Calculated properties

formula  symmetry  functional  calculated band gap [eV]
orthorhombic AsO5Sb  Pnma  HSE06  3.4